Calculated properties

- Sc3ZrIn4 (Pmma): r²SCAN formation energy -0.49 eV per atom
- tetragonal RbNa2Pa2O7 (I4/mmm, #139): r²SCAN Curie Weiss temperature 89 K